Computed values

## Ac2At2Sn, 2D slab
r²SCAN results
unit-cell parameter a: 4.867 Å
vertical height h between the lowest and highest atoms: 7.978 Å

## BiNbSb2Te6 in P31m
r²SCAN+rVV10 results
formation energy from the elements: -0.2 eV/atom